crystal & space group & method & excess of the smallest direct bandgap over the fundamental bandgap at the DD-r2SCANH level [eV] \\
\hline
Sc2Se3 & Pnma & DD-r2SCANH with spin-orbit coupling & 0.24 \\
lithium monophosphide & P3$_2$21 & DD-r2SCANH & 0.58 \\
HgZn$_2$Te$_3$ & Imm2 & DD-r2SCANH with spin-orbit coupling & 0.00 \\
WBSe$_3$ & P3m1 & DD-r2SCANH with spin-orbit coupling & 0.20 \\